intermetallic ZrPtZn in Cmcm, No. 63 was studied in r²SCAN, where its energy above hull equals 0.0 meV/atom, its cohesive energy equals 5.19 eV/atom, its states at Fermi level equals 0.53 per eV per atom, its unenhanced Sommerfeld coefficient equals 3.78 mJ/(mol K²), its density equals 11.2 g/cm³ and its formation energy with spin-orbit coupling equals -0.909 eV/atom. Within r²SCAN, intermetallic TiPt8Zn2 in C2/m, No. 12 is found to have an energy above hull of 97 meV/atom, a cohesive energy of 5.36 eV/atom, a states at Fermi level of 0.89 per eV per atom, an unenhanced Sommerfeld coefficient of 23.1 mJ/(mol K²), a density of 17.59 g/cm³ and a formation energy with spin-orbit coupling of -0.518 eV/atom. Within r²SCAN, intermetallic Mn2NiIn in F-43m, No. 216 is found to have an energy above hull of 70 meV/atom, a cohesive energy of 3.48 eV/atom, a states at Fermi level of 0.46 per eV per atom, an unenhanced Sommerfeld coefficient of 4.36 mJ/(mol K²) and a density of 7.90 g/cm³. intermetallic Mg6Ag2Al in Immm, No. 71 was studied in r²SCAN, where its energy above hull equals 53 meV/atom, its cohesive energy equals 2.25 eV/atom, its states at Fermi level equals 0.32 per eV per atom, its unenhanced Sommerfeld coefficient equals 6.84 mJ/(mol K²) and its density equals 3.47 g/cm³. Within r²SCAN, intermetallic CaAu2Ga5 in Immm, No. 71 is found to have an energy above hull of 80 meV/atom, a cohesive energy of 3.25 eV/atom, a states at Fermi level of 0.33 per eV per atom, an unenhanced Sommerfeld coefficient of 6.16 mJ/(mol K²), a density of 8.50 g/cm³ and a formation energy with spin-orbit coupling of -0.369 eV/atom. Within r²SCAN, intermetallic Nb6IrAl in Pm-3, No. 200 is found to have an energy above hull of 0.0 meV/atom, a cohesive energy of 6.55 eV/atom, a states at Fermi level of 0.78 per eV per atom, an unenhanced Sommerfeld coefficient of 14.72 mJ/(mol K²), a density of 9.39 g/cm³ and a formation energy with spin-orbit coupling of -0.389 eV/atom. Within r²SCAN, the vanadium nickel silicide V2NiSi2 in C2/m, No. 12 is found to have an energy above hull of 86 meV/atom, a cohesive energy of 5.17 eV/atom, a states at Fermi level of 0.28 per eV per atom, an unenhanced Sommerfeld coefficient of 3.35 mJ/(mol K²) and a density of 5.64 g/cm³. Within r²SCAN, the iridium boride Ir3B2 in Fdd2, No. 43 is found to have an energy above hull of 31 meV/atom, a cohesive energy of 6.96 eV/atom, a states at Fermi level of 0.57 per eV per atom, an unenhanced Sommerfeld coefficient of 6.75 mJ/(mol K²), a density of 16.73 g/cm³ and a formation energy with spin-orbit coupling of -0.194 eV/atom. Within r²SCAN, the lanthanum iridium tin antimonide LaIr2SnSb in P4/nmm, No. 129 is found to have an energy above hull of 0.0 meV/atom, a cohesive energy of 5.53 eV/atom, a states at Fermi level of 0.49 per eV per atom, an unenhanced Sommerfeld coefficient of 5.75 mJ/(mol K²), a density of 11.69 g/cm³ and a formation energy with spin-orbit coupling of -0.721 eV/atom. Within r²SCAN, the barium platinum nitride BaPtN in P4_2/mmc, No. 131 is found to have an energy above hull of 0.0 meV/atom, a cohesive energy of 4.94 eV/atom, a states at Fermi level of 0.28 per eV per atom, an unenhanced Sommerfeld coefficient of 2.01 mJ/(mol K²), a density of 9.14 g/cm³ and a formation energy with spin-orbit coupling of -0.754 eV/atom. Within r²SCAN, ordered Hf0.5Zr0.5P in P-3m1, No. 164 is found to have an energy above hull of 0.0 meV/atom, a cohesive energy of 6.20 eV/atom, a states at Fermi level of 0.29 per eV per atom, an unenhanced Sommerfeld coefficient of 1.38 mJ/(mol K²), a density of 7.51 g/cm³ and a formation energy with spin-orbit coupling of -1.497 eV/atom. the scandium zinc silicide Sc2Zn16Si in R3m, No. 160 was studied in r²SCAN, where its energy above hull equals 35 meV/atom, its cohesive energy equals 2.09 eV/atom, its states at Fermi level equals 0.24 per eV per atom, its unenhanced Sommerfeld coefficient equals 11.0 mJ/(mol K²) and its density equals 6.80 g/cm³. Ba3Au4In4 in Immm was studied in r²SCAN, where its energy above hull equals 24 meV/atom, its cohesive energy equals 3.35 eV/atom, its states at Fermi level equals 0.63 per eV per atom, its unenhanced Sommerfeld coefficient equals 16.3 mJ/(mol K²), its density equals 8.62 g/cm³ and its formation energy with spin-orbit coupling equals -0.687 eV/atom. intermetallic SrPdPtIn2 in P4/nmm, No. 129 was studied in r²SCAN, where its energy above hull equals 12 meV/atom, its cohesive energy equals 4.04 eV/atom, its states at Fermi level equals 0.48 per eV per atom, its unenhanced Sommerfeld coefficient equals 5.60 mJ/(mol K²), its density equals 8.78 g/cm³ and its formation energy with spin-orbit coupling equals -0.752 eV/atom. intermetallic Cu2AgAl in Pmmn, No. 59 was studied in r²SCAN, where its energy above hull equals 96 meV/atom, its cohesive energy equals 3.64 eV/atom, its states at Fermi level equals 0.31 per eV per atom, its unenhanced Sommerfeld coefficient equals 2.92 mJ/(mol K²) and its density equals 8.00 g/cm³. Within r²SCAN, intermetallic MoPt14Zn in P4/mmm, No. 123 is found to have an energy above hull of 20 meV/atom, a cohesive energy of 5.61 eV/atom, a states at Fermi level of 1.00 per eV per atom, an unenhanced Sommerfeld coefficient of 37.6 mJ/(mol K²), a density of 19.83 g/cm³ and a formation energy with spin-orbit coupling of -0.176 eV/atom. Within r²SCAN, intermetallic La3Pd2Pt7 in R-3m, No. 166 is found to have an energy above hull of 0.0 meV/atom, a cohesive energy of 5.98 eV/atom, a states at Fermi level of 0.69 per eV per atom, an unenhanced Sommerfeld coefficient of 19.6 mJ/(mol K²), a density of 14.31 g/cm³ and a formation energy with spin-orbit coupling of -0.979 eV/atom. the molybdenum ruthenium aluminum boride Mo2Ru5AlB2 in P4/mbm, No. 127 was studied in r²SCAN, where its energy above hull equals 0.0 meV/atom, its cohesive energy equals 6.27 eV/atom, its states at Fermi level equals 0.24 per eV per atom, its unenhanced Sommerfeld coefficient equals 5.7 mJ/(mol K²) and its density equals 10.04 g/cm³. Within r²SCAN, allabogdanite (Fe2P) in Pnma, No. 62 is found to have an energy above hull of 7 meV/atom, a cohesive energy of 4.56 eV/atom, a states at Fermi level of 0.23 per eV per atom, an unenhanced Sommerfeld coefficient of 1.62 mJ/(mol K²) and a density of 7.12 g/cm³. As measured, it has a density of 6.86 g/cm³ (allabogdanite). the vanadium zinc silicide V12Zn3Si in Pmmm, No. 47 was studied in r²SCAN, where its energy above hull equals 36 meV/atom, its cohesive energy equals 4.20 eV/atom, its states at Fermi level equals 1.08 per eV per atom, its unenhanced Sommerfeld coefficient equals 40.6 mJ/(mol K²) and its density equals 6.48 g/cm³. Within r²SCAN, intermetallic Y2Pd5Au in I4/mmm, No. 139 is found to have an energy above hull of 7 meV/atom, a cohesive energy of 4.92 eV/atom, a states at Fermi level of 0.18 per eV per atom, an unenhanced Sommerfeld coefficient of 3.36 mJ/(mol K²), a density of 10.79 g/cm³ and a formation energy with spin-orbit coupling of -0.900 eV/atom. intermetallic SrIrZnGa2 in P4/mmm, No. 123 was studied in r²SCAN, where its energy above hull equals 87 meV/atom, its cohesive energy equals 3.68 eV/atom, its states at Fermi level equals 0.58 per eV per atom, its unenhanced Sommerfeld coefficient equals 6.85 mJ/(mol K²), its density equals 7.27 g/cm³ and its formation energy with spin-orbit coupling equals -0.460 eV/atom. intermetallic HfZrRuIr in F-43m, No. 216 was studied in r²SCAN, where its energy above hull equals 80 meV/atom, its cohesive energy equals 7.21 eV/atom, its states at Fermi level equals 0.53 per eV per atom, its unenhanced Sommerfeld coefficient equals 5.04 mJ/(mol K²), its density equals 13.44 g/cm³ and its formation energy with spin-orbit coupling equals -0.841 eV/atom. intermetallic TiZn2Sn in P4/mmm, No. 123 was studied in r²SCAN, where its energy above hull equals 31 meV/atom, its cohesive energy equals 2.93 eV/atom, its states at Fermi level equals 0.30 per eV per atom, its unenhanced Sommerfeld coefficient equals 2.80 mJ/(mol K²), its density equals 7.46 g/cm³ and its formation energy with spin-orbit coupling equals -0.209 eV/atom.